The Zn_Ga defect (site 1 of 2) in Ga2MnS2Se2 (space group C2) (1 in 10) was studied in r2SCAN, where its net μ_spin per cell equals 24 Bohr magnetons and its maximum local spin moment equals 4.351 Bohr magnetons.

Ba substituting for Ta in M-YTaO4 (space group C2/c) (1 in 4) was studied in MS1, where its net μ_spin per cell equals 3.001 Bohr magnetons and its maximum local spin moment equals 0.504 Bohr magnetons.